Calculated properties

| compound | space group | case | method | remark | work function [eV] |
|---|---|---|---|---|---|
| Ti3Ni2Si3 | Cmcm | (131) surface, no spin | DFT (r2SCAN) | - | 4.53 |
| ScHf3 | P63/mmc | (21-32) surface | DFT (r2SCAN) | - | 3.35 |
| hexagonal TiLaGe3 (10-11) | No. 194 | terminated by 2 Ge, with Ti beneath | DFT (r2SCAN) | - | 4.57 |
| Ba2N | R-3m | (10-11) surface, 16.8 Å film | r2SCAN+D3(BJ) | - | 2.02 |
| monoclinic Ba6As2PN (011) | No. 14 | terminated by a half layer of Ba, with BaAs beneath | r2SCAN+rVV10 | - | 2.39 |
| rhombohedral Al2Co3Mo3 (10-10) | No. 155 | thickness t = 8.0 Å | SOGGA | - | 4.51 |
| hexagonal Ni15Ca5B4 (10-11) | No. 194 | Ca-terminated, with 3 Ni beneath | DFT (r2SCAN) | - | 3.59 |
| tetragonal TiErSi (101) | No. 129 | Er-terminated, with Er beneath | DFT (r2SCAN) | - | 3.24 |
| BaSr2O | Fd-3m | (111) surface, ending in Ba over Sr | r2SCAN+rVV10 | - | 2.42 |
| orthorhombic GaV5C2 (010) | No. 71 | - | DFT (r2SCAN) | - | 3.62 |
| cubic Cr2AgTe4 (110) | No. 227 | AgCrTe2-terminated, with Te beneath | r2SCAN+rVV10 | - | 5.26 |
| hexagonal Ga3RhY2 (10-10) | No. 194 | thickness t = 4.7 Å | hybrid DFT (HSE06) | - | 2.98 |
| orthorhombic AuY (110) | No. 63 | Y-terminated, with Au beneath | DFT (r2SCAN) | - | 2.65 |
| cubic InNb3 (110) | No. 223 | Nb-terminated, with Nb and Nb beneath | DFT (r2SCAN) | - | 3.62 |
| hexagonal Rh3Ta (0001) | No. 194 | thickness t = 13.3 Å | DFT (r2SCAN) | - | 4.95 |
| tetragonal iron monoaluminide (210) | No. 123 | - | DFT (r2SCAN) | - | 4.30 |
| LaTe2S | - | V_La^0 defect in a sheet, 32-atom host supercell | HISS | doubtful | 5.56 |
| YbSe2 | P4/nmm | (100) surface, ending in YbSe2 over YbSe2 | DFT (r2SCAN) | - | 5.07 |
| tetragonal Pd3Ca2 (100) | No. 127 | thickness t = 14.0 Å | DFT (PBEsol) | - | 3.27 |
| ThCr2Si2-type Fe2NpGe2 (100) | - | thickness t = 4.0 Å | DFT (PBEsol) | - | 4.39 |
| NiRh4Al3 | P4/mmm | (101) surface, ending in half a plane of Al over 2 Rh | DFT (r2SCAN) | - | 4.43 |
| orthorhombic Ga3Zr2 (100) | No. 43 | - | r2SCAN+rVV10 | - | 3.92 |
| orthorhombic Ni4GeB (001) | No. 62 | NM calculation | DFT (r2SCAN) | - | 4.80 |
| tetragonal MgHo2Ge2 (110) | No. 127 | - | DFT (r2SCAN) | - | 3.40 |
| tetragonal AgPdTb2 (110) | No. 123 | - | DFT (r2SCAN) | - | 3.23 |
| cubic Re3N4 (110) | No. 220 | - | DFT (r2SCAN) | - | 5.40 |
| orthorhombic NiTaB2 (201) | No. 62 | NM calculation | DFT (r2SCAN) | - | 4.77 |
| tetragonal PdBaSi3 (001) | No. 107 | terminated by a half layer of Ba, with Pd beneath | DFT (r2SCAN) | - | 1.55 |
| tetragonal Sc2Y2O (100) | No. 123 | YSc-terminated, with YScO beneath | DFT (r2SCAN) | - | 3.32 |
| Fe3Al2Si3 | P-1 | (010) surface, no spin | DFT (r2SCAN) | - | 4.79 |
| trigonal PdCr2Te6 | No. 162 | two-dimensional structure, 2-layer slab | MS-B86bl | - | 4.96 |
| hexagonal In3AgRh2Y3 (11-21) | No. 189 | Ag-terminated, with In beneath | DFT (r2SCAN) | - | 4.00 |